DFT results

Q: What does DFT (r2SCAN) give for the (11-20) surface of La10Si8O3 (space group P6/mmm) (ending in half a plane of Si over 2 La and, on the other side, ending in half a plane of Si over La4Si2O)?
A: The average surface energy of the two slab faces is 1.01 J/m² and the mean direction-averaged surface stress (tensile positive) is 1.2 N/m.